Cr4AlGeC2 (space group P-6m2)
functional: PBEsol+DMFT
electronic heat capacity coefficient γ: 21.168 mJ/(mol K²)

LaFe2Si, (11-20) film, about 8 Å thick (on the ordered crystal's own axes), with Os for the outermost Fe
functional: PBEsol+DMFT
electronic heat capacity coefficient γ: 35.112 mJ/(mol K²)

TaMoS3Te (space group P3m1)
functional: PBEsol+DMFT
electronic heat capacity coefficient γ: 15.150 mJ/(mol K²)

ordered TiW0.5Mo0.5SSe3 (space group Pmm2), -2% biaxial strain parallel to (010)
functional: PBEsol+DMFT
electronic heat capacity coefficient γ: 6.762 mJ/(mol K²)

Fe2MnGeN (space group I4/mcm)
functional: PBEsol+DMFT
electronic heat capacity coefficient γ: 24.395 mJ/(mol K²)

CaNbO3 (space group R3c)
functional: PBEsol+DMFT
electronic heat capacity coefficient γ: 6.040 mJ/(mol K²)

CoNi7 (space group Fm-3m), -1% biaxial strain parallel to (001)
functional: PBEsol+DMFT
electronic heat capacity coefficient γ: 172.72 mJ/(mol K²)

CrAl (space group I41/amd)
functional: PBEsol+DMFT
electronic heat capacity coefficient γ: 27.24 mJ/(mol K²)

ZrPdAuTl (space group F-43m)
functional: PBEsol+DMFT
electronic heat capacity coefficient γ: 3.568 mJ/(mol K²)

LaNi (space group Cmcm)
functional: PBEsol+DMFT
electronic heat capacity coefficient γ: 4.116 mJ/(mol K²)
measured: Sommerfeld coefficient = 5 mJ/(mol K²)

MgLaCo2Sb2 (space group P-3m1)
functional: PBEsol+DMFT
electronic heat capacity coefficient γ: 12.534 mJ/(mol K²)

Co2Si (space group P63/mmc)
functional: PBEsol+DMFT
electronic heat capacity coefficient γ: 10.128 mJ/(mol K²)

(101)-oriented ordered TiIn0.8Al0.2 surface (space group P4/mmm), thickness t = 8.7 Å
functional: PBEsol+DMFT
electronic heat capacity coefficient γ: 6.828 mJ/(mol K²)

NiPt3Pd8Tl4 (space group I4/mmm)
functional: PBEsol+DMFT
electronic heat capacity coefficient γ: 32.85 mJ/(mol K²)

YRh2GeAs (space group I4mm)
functional: PBEsol+DMFT
electronic heat capacity coefficient γ: 8.425 mJ/(mol K²)

(100)-oriented gamma-SrRh2As2 surface, thickness t = 4.0 Å
functional: PBEsol+DMFT
electronic heat capacity coefficient γ: 17.730 mJ/(mol K²)

(0001)-oriented Pd3NiSb8 surface (space group R-3), thickness t = 7.4 Å
functional: PBEsol+DMFT
electronic heat capacity coefficient γ: 27.78 mJ/(mol K²)

CoNi2Li (space group P4/mmm)
functional: PBEsol+DMFT
electronic heat capacity coefficient γ: 60.80 mJ/(mol K²)

NbVIr2 (space group P4/mmm)
functional: PBEsol+DMFT
electronic heat capacity coefficient γ: 11.724 mJ/(mol K²)

Pt12CuNi2 (space group I4/m)
functional: PBEsol+DMFT
electronic heat capacity coefficient γ: 72.18 mJ/(mol K²)

Nb2SiC (space group P63/mmc)
functional: PBEsol+DMFT
electronic heat capacity coefficient γ: 3.252 mJ/(mol K²)

ZrCoNiSi2 (space group I-4m2)
functional: PBEsol+DMFT
electronic heat capacity coefficient γ: 17.835 mJ/(mol K²)

Ru2Ga2Ge (space group P-3m1)
functional: PBEsol+DMFT
electronic heat capacity coefficient γ: 6.690 mJ/(mol K²)

TiIrPtCo (space group Pmmm)
functional: PBEsol+DMFT
electronic heat capacity coefficient γ: 8.156 mJ/(mol K²)